Calculated properties

| compound | space group | system | method | remark | result |
|---|---|---|---|---|---|
| Rb₃Na₂ZnF₉ | P3̄m1 | - | r2SCAN | - | energy above hull (E_hull) 34 meV/atom; cohesion energy 3.45 eV/atom; density of states at the Fermi level 0.85 per eV per atom; unrenormalised electronic heat capacity coefficient 29.9 mJ/(mol K²); theoretical density 3.88 g/cm3 |
| ZrTi₂WN₂ (010) surface | Amm2 | 3.5 Å film | PBEsol+DMFT | - | Sommerfeld parameter γ 15.156 mJ/(mol K²) |
| a-Ti–Ge–O (22.3 at.% Ti, 11 at.% Ge and 66.7 at.% O) | - | - | r2SCAN+rVV10 | a learned potential made the glass | vibrational entropy (300 K) 2.13 k_B per atom; zero-point energy 76.7 meV/atom |
| Ca₇Sb₃O₂ | I4/mmm | - | r2SCAN | - | energy above hull (E_hull) 54 meV/atom; cohesion energy 4.17 eV/atom; density of states at the Fermi level 0.30 per eV per atom; unrenormalised electronic heat capacity coefficient 8.5 mJ/(mol K²); theoretical density 3.88 g/cm3; spin-orbit-corrected formation energy per atom -1.842 eV/atom |
| CuTiO₂ | Pmma | - | PET-MAD, harmonic, at constant volume, on a structure that the potential relaxed and DFT didn't | - | harmonic vibrational heat capacity at T = 298 K using a machine-learning force field (MLFF) 80.0 J/(mol K) |
| KIr₂As₂ | I4/mmm | - | r2SCAN | - | energy above hull (E_hull) 0.0 meV/atom; cohesion energy 4.71 eV/atom; density of states at the Fermi level 0.25 per eV per atom; unrenormalised electronic heat capacity coefficient 2.95 mJ/(mol K²); theoretical density 8.79 g/cm3; spin-orbit-corrected formation energy per atom -0.514 eV/atom |
| CuAu3Ga | P-1 | - | r2SCAN | - | energy above hull (E_hull) 36 meV/atom; cohesion energy 3.48 eV/atom; density of states at the Fermi level 0.29 per eV per atom; unrenormalised electronic heat capacity coefficient 3.40 mJ/(mol K²); theoretical density 15.15 g/cm3; spin-orbit-corrected formation energy per atom -0.090 eV/atom |
| SrAuZn₂Ge | I4mm | - | r2SCAN | - | energy above hull (E_hull) 0.0 meV/atom; cohesion energy 2.94 eV/atom; density of states at the Fermi level 0.29 per eV per atom; unrenormalised electronic heat capacity coefficient 3.40 mJ/(mol K²); theoretical density 7.91 g/cm3; spin-orbit-corrected formation energy per atom -0.540 eV/atom |
| MgHfTiAg | P4mm | - | PBEsol+DMFT | - | Sommerfeld parameter γ 4.944 mJ/(mol K²) |
| LaPdAu₂Zn₂ | Cmmm | - | r2SCAN | - | energy above hull (E_hull) 69 meV/atom; cohesion energy 3.58 eV/atom; density of states at the Fermi level 0.51 per eV per atom; unrenormalised electronic heat capacity coefficient 7.20 mJ/(mol K²); theoretical density 11.12 g/cm3; spin-orbit-corrected formation energy per atom -0.626 eV/atom |
| Ti₅C₄O | Immm | - | PBEsol+DMFT | - | Sommerfeld parameter γ 7.24 mJ/(mol K²) |
| Cu₃O₄ | P4/m | - | harmonic phonons (r2SCAN+U, with PBEsol+U's Born charges) | - | upper limit over lower limit of the lowest-frequency gap in the r2SCAN+U phonon spectrum (set to 1 without a gap) 1; zero-point vibrational energy (ZPVE) calculated with r2SCAN+U 71.0 meV/atom; vibrational entropy at 298 K (r2SCAN+U) 129.5 J/(mol K); C_V at 298 K (harmonic, r²SCAN+U) 128.8 J/(mol K) |